tetragonal LaRh4As3 [P4/mmm] by DFT (r2SCAN) -> shear modulus 33.6 GPa, Young's modulus 92.7 GPa, Poisson ratio 0.38, density 9.02 g/cm³, hydrostatic bulk modulus 122 GPa, universal anisotropy index 4.4
La2NiGe [P21/m] by DFT (r2SCAN) -> volume 26 Å³ per atom
triclinic MoSb2O6 [P-1], p-type carriers by r2SCAN+SOC -> Seebeck coefficient at 600 K (doping 1e+18 per cm³) 706 μV/K, Seebeck coefficient at 600 K (doping 1e+19 per cm³) 507 μV/K, Seebeck coefficient at 600 K (doping 1e+20 per cm³) 310 μV/K, Seebeck coefficient at 600 K (doping 1e+21 per cm³) 117 μV/K
orthorhombic CsRbAs3 [Fmmm] by PBEsol+D3(BJ) (remark: doubtful: it includes the strain energy of another functional's geometry) -> formation energy -0.4 eV per atom
hexagonal Nb6FeAs2 [P-62m] by DFT (r2SCAN) -> electrons per atom (filled shells, Nb 4d) 4.3, band centre from the Fermi level (filled shells, Nb 4d) -2.60 eV, electrons per atom (filled shells, Fe 3d) 6.8, band centre from the Fermi level (filled shells, Fe 3d) -2.44 eV, electrons per atom (filled shells, As 4s) 1.4, band centre from the Fermi level (filled shells, As 4s) -12.66 eV
rhombohedral BaMg2As2O8 [R-3], As-site W, 1 of 8 replaced by DFT-PBEsol (remark: doubtful: the cell isn't fully relaxed) -> theoretical widest gap near the Fermi level 3.600 eV, theoretical gap between filled and empty levels 0.000 eV
monoclinic RbTlCo2Br6 [C2/c] by r2SCAN+U+rVV10 -> volume 33 Å³ per atom
trigonal ZrSeS [P3m1] by r2SCAN+rVV10 -> electron density of states mass 2.0 m_e, effective density of conduction states at 300 K 7.4e+19 per cm³, distance to the next conduction band 2.08 eV, hole mass 0.58 m_e, hole density of states mass 1.6 m_e, effective density of valence states at 300 K 5.1e+19 per cm³
Sn3MgO4 [Amm2], +1.5% shear strain between [010] and [100] by r2SCAN+rVV10 -> mean distance to the nearest neighbour 2.090 Å, shortest distance from Sn to its first shell of neighbours 2.183 Å, longest distance from Sn to its first shell of neighbours 2.217 Å
triclinic C4H8Li2O8 [P-1], C monovacancy, lattice site 2i, frac. coords [0.38, 0.84, 0.17] by hybrid DFT (HSE06) (remark: further charges may be stable) -> transition level above valence band (+2/0) 1.73 eV, transition level below conduction band (+2/0) 4.72 eV, transition level above valence band (0/-2) 5.18 eV, transition level below conduction band (0/-2) 1.27 eV
triclinic Sr6Nb2O11 [P1] by DFT (r2SCAN) (remark: signs depend on the cell's orientation) -> second-harmonic coefficient (d22) 0.75 pm/V, second-harmonic coefficient (d23) -0.72 pm/V, second-harmonic coefficient (d11) 0.32 pm/V, second-harmonic coefficient (d16) 0.24 pm/V, second-harmonic coefficient (d12) 0.23 pm/V, second-harmonic coefficient (d32) -0.22 pm/V
triclinic AgTi2Te4 [P-1] by r2SCAN+rVV10 -> nearest neighbours (Ti–Te) 2.74 Å, nearest neighbours (Ag–Te) 2.91 Å
Ca7Bi3O2 [I4/mmm] by DFT-PBEsol -> volume 25 Å³ per atom
Na2Ba2UO2S4 [P-1], O on S's site, site 2i at 0.1 0.2 0.62, in the growth that favours it most by r2SCAN with HSE06 band edges -> formation energy with Fermi level at valence band top (charge +1) -0.05 eV, formation energy with Fermi level at valence band top (charge 0) 0.46 eV
triclinic Rb2U3O8(TeO3)2 [P-1] by hybrid DFT (HSE06) -> electronic permittivity 3.29, refractive index 1.81, birefringence 0.242, reflectance below the gap 0.084, electronic polarisability 39.3 Å³ per formula unit
monoclinic PrNd2Pm3N6 [C2/m] by r2SCAN shifted to the HSE06 gap (remark: 4f levels left out) -> theoretical onset above band gap 0.15 eV, onset of direct absorption at 10 per μm 0.80 eV, direct absorption at 589 nm 24 per μm, efficiency of an ideal solar cell 0.5 μm thick by direct absorption 17.1 %
tetragonal YMgPd5As2 [P4/mmm] by DFT (r2SCAN) -> unscreened plasma energy of free electrons 3.85 eV, least unscreened plasma energy over polarisations 3.36 eV, lowest plasmon 13.18 eV, plasmonic quality −ε1/ε2 at 633 nm 0.46, sunlight absorbed by an opaque piece 39 %, daylight through a 10 nm film 28 %
YbCd2Sb2 [P-3m1], electrons by r2SCAN+SOC (remark: The undoped crystal's own electrons and holes change the coefficient by 10 μV/K or more up to 10²⁰ per cm³ at 300 K, up to 10²⁰ at 600 K and up to 10²¹ at 900 K, and the second set's often at heavier doping and lower temperature too. Those values hang on the overlap, and on giving electrons and holes the same relaxation time. r2SCAN can close a real gap) -> Seebeck coefficient at 900 K (doping 1e+18 per cm³) -76 μV/K, Seebeck coefficient at 900 K (doping 1e+19 per cm³) -76 μV/K, Seebeck coefficient at 900 K (doping 1e+20 per cm³) -75 μV/K, Seebeck coefficient at 900 K (doping 1e+21 per cm³) -65 μV/K
tetragonal Pb4CGe3 [P-4m2] by DFT-PBEsol -> formation energy 0.7 eV per atom
tetragonal Cu4Te5O12Cl4 [P4/n] by r2SCAN+U -> sizes of spin moments (with spin-orbit coupling, Cu) 0.68 μB
Ge3As2P [C2/m], (20-1) surface by DFT (r2SCAN) -> surface ionization energy 5.3 eV
monoclinic V8Mo4Cr [C2/m] by DFT (r2SCAN) -> states at the Fermi level per eV per atom of its element (V 3d) 1.13, states at the Fermi level per eV per atom of its element (Mo 4d) 0.46, states at the Fermi level per eV per atom of its element (Cr 3d) 0.77
Y2AgZn4Al3 [P-4m2] by DFT (r2SCAN) -> electrons per atom (filled shells, Y 4d) 2.4, band centre from the Fermi level (filled shells, Y 4d) -1.96 eV, electrons per atom (filled shells, Ag 4d) 9.8, band centre from the Fermi level (filled shells, Ag 4d) -5.18 eV, electrons per atom (filled shells, Zn 3d) 9.9, band centre from the Fermi level (filled shells, Zn 3d) -7.60 eV
tetragonal RbAu4TlP2 [I-4] by r2SCAN+rVV10 shifted to the HSE06 gap -> refractive index at 589 nm (across c) 4.13, refractive index at 589 nm (along c) 3.61
δ-SrSiO3, Sr-site Li, 2i, frac. coords. 0.41 0.77 0.35, growth conditions minimizing the defect's E_form by r2SCAN with HSE06 band edges (remark: further charges may be stable) -> formation energy with Fermi level at valence band top (charge 0) 1.97 eV, formation energy with Fermi level at valence band top (charge -1) 3.58 eV
monoclinic Y2Mo4O15 [P21/c], O-site C, 4e site at (0.26, 0.64, 0.38), most favorable growth conditions for the defect by r2SCAN with HSE06 band edges (remark: further charges may be stable) -> formation energy with Fermi level at valence band top (charge +4) -3.95 eV, formation energy with Fermi level at valence band top (charge +3) -1.58 eV, formation energy with Fermi level at valence band top (charge +2) 0.52 eV, formation energy with Fermi level at valence band top (charge +1) 3.35 eV, formation energy with Fermi level at valence band top (charge 0) 6.57 eV, formation energy with Fermi level at valence band top (charge -1) 10.49 eV
Cs2Li2NiF6 [C2/m] by r2SCAN+U -> field gradient Vzz (Cs) -7.33 ×10²¹ V/m², field gradient's asymmetry (Cs) 0.27, quadrupole coupling size (Cs) 0.608 MHz, highest NQR line (Cs) 0.129 MHz, field gradient Vzz (Li) 0.104 ×10²¹ V/m², field gradient's asymmetry (Li) 0.62
orthorhombic Y4CSe3 [Cmmm] by DFT (r2SCAN) -> colour CIELAB (L*) 56, colour CIELAB (a*) -4, colour CIELAB (b*) 2, colour CIELAB (C*) 4
monoclinic NaIn2PaBr8 [P2/m] by r2SCAN+rVV10 -> mean Bader basin volume (Na) 10.2 Å³, mean Bader basin volume (In) 30.6 Å³, mean Bader basin volume (Pa) 19.1 Å³, mean Bader basin volume (Br) 41.5 Å³
monoclinic Y4Bi2SbSe [P2/m] by r2SCAN+rVV10 -> mean Bader basin volume (Y) 17.0 Å³, mean Bader basin volume (Bi) 43.0 Å³, mean Bader basin volume (Sb) 41.8 Å³, mean Bader basin volume (Se) 35.1 Å³
monoclinic BaVF7 [P21/m] by DFT (r2SCAN) -> rms displacement at 298 K (Ba, a) 0.112 Å, rms displacement at 298 K (Ba, b) 0.105 Å, rms displacement at 298 K (Ba, c) 0.096 Å, rms displacement at 298 K (V, a) 0.094 Å, rms displacement at 298 K (V, b) 0.094 Å, rms displacement at 298 K (V, c) 0.094 Å
amorphous Si68H20N12 at 2.412 g/cm³ by r2SCAN+rVV10 (remark: a learned potential made the glass; this method failed its lab check; its conductivities tend to be low) -> Allen-Feldman thermal conductivity (100 K) 0.389 W/(m K), Allen-Feldman thermal conductivity (150 K) 0.518 W/(m K), Allen-Feldman thermal conductivity (200 K) 0.596 W/(m K), Allen-Feldman thermal conductivity (250 K) 0.644 W/(m K), Allen-Feldman thermal conductivity (400 K) 0.711 W/(m K), Allen-Feldman thermal conductivity (500 K) 0.730 W/(m K)